formula & space group & case & theory & remark & adsorption energy of CO by RPBE [eV] \\
\hline
FeVTe2(10-11) surface & P-3m1 & slab: large & RPBE & relaxed again to a c axis 8% shorter than its try's & -0.917 \\
NbCuSi2 & P4/nmm & (112) surface & RPBE & - & -1.29 \\
Ta6Au3N2(001) surface & C2/m & slab: large & RPBE & - & -0.29 \\